We ran r²SCAN on Ca3Ga2O6 in I4/mmm (at 6 GPa) (remark: without LO-TO splitting) and found that its maximum zone-center phonon frequency (no LO-TO splitting) is 733 cm^-1.
We ran r²SCAN on La2Ti2O7 in C2/m (remark: without LO-TO splitting) and found that its maximum zone-center phonon frequency (no LO-TO splitting) is 847 cm^-1.